{"compound": "orthorhombic Sr2Au4ZnGaIn2", "space_group": "C222, No. 21", "method": "PBEsol", "cell volume [Å³]": 453.0, "number of formula units Z": 2}